First-principles data

- BiITe/HgI₂ bilayer: HSE06 with r2SCAN's spin-orbit shift calculated energy gap of HgI₂ 2.56 eV, calculated energy gap of BiITe 1.17 eV
- Mo₀.₅W₀.₅S₂/MoSSe bilayer: HSE06 with r2SCAN's spin-orbit shift calculated energy gap of MoSSe 1.94 eV, calculated energy gap of Mo₀.₅W₀.₅S₂ 2.05 eV